Calculated properties

Calculations on Y5Al3 in P63/mcm with GGA-PBE yield a unit cell volume (16 atoms) of 438.2 Å³.

Calculations on LuNiO2 in P63/mcm with r2SCAN+U yield a conventional cell volume of 344.4 Å³, a number of formula units Z of 6 and a volume per atom of 14.35 Å³.

With r²SCAN, we obtain for Cu2Mo3TeS4 in P6/mmm a conventional cell volume (Z = 1) of 236.8 Å³.

With GGA-PBE, we obtain for LuCoB2 in Pnma a conventional cell volume of 175.0 Å³ and a number of formula units Z of 4.